First-principles data

At the DFT (r2SCAN) level, tetragonal Zr8Al [#139] shows a ΔE_hull of 47 meV per atom, a cohesion energy of 5.55 eV per atom, a DOS(E_F) of 0.92 per eV per atom, an unenhanced Sommerfeld coefficient γ of 19.44 mJ/(mol K²) and a crystal density of 6.25 g/cm3. According to DFT (r2SCAN), cubic Y3ZrO [#221] has a lowest optical phonon frequency at Γ (imaginary shown as negative) of 121.1 cm-1, an average linear thermal expansion coefficient at room temperature of 10.86 ppm/K, a macroscopic Grüneisen parameter at room temperature of 1.409, a C_p at room temperature of 123.15 J/(mol K) and a standard entropy at 298.15 K of 178.65 J/(mol K). At the DFT (r2SCAN) level, SrPdSn [P-62m] shows a ΔE_hull of 57 meV per atom, a cohesion energy of 3.80 eV per atom, a DOS(E_F) of 0.44 per eV per atom, an unenhanced Sommerfeld coefficient γ of 3.12 mJ/(mol K²), a crystal density of 7.06 g/cm3 and an E_form (SOC) of -0.747 eV per atom. At the PBEsol+DMFT level, cubic FeGaGe [#216] shows a Sommerfeld coefficient γ of 8.769 mJ/(mol K²).